We ran GGA-PBE on TmMgZn in P-62m and found that its modulus of rigidity (G) is 24 GPa and its Young modulus is 64 GPa.